Simulation summary

- SnGeO₄ in I4₁md, Sb(Ge) defect, under the most favorable growth conditions for the defect: r²SCAN with HSE06 band edges (remark: further charges may be stable) formation energy in the +1 charge state with the Fermi level at the valence band maximum -2.70 eV
- PtCdGeO₅ in C2/c, V(Pt) defect, at the chemical potentials of the host's decomposition phases: r²SCAN with HSE06 band edges (remark: further charges may be stable) formation energy in the -2 charge state with the Fermi level at the valence band maximum 5.01 eV, formation energy in the -4 charge state with the Fermi level at the valence band maximum 7.65 eV
- AlAgSeS in Cc, V(Ag) defect, under the most favorable growth conditions for the defect: r²SCAN with HSE06 band edges (remark: further charges may be stable) formation energy in the 0 charge state with the Fermi level at the valence band maximum 0.92 eV, formation energy in the -1 charge state with the Fermi level at the valence band maximum 1.36 eV
- MgZn2O3 in Imm2, O vacancy, site 4d at 0 0.17 0.75, in the growth that favours it most: r²SCAN with HSE06 band edges (remark: further charges may be stable) formation energy in the +2 charge state with the Fermi level at the valence band maximum -2.12 eV, formation energy in the +1 charge state with the Fermi level at the valence band maximum -0.40 eV, formation energy in the 0 charge state with the Fermi level at the valence band maximum 1.31 eV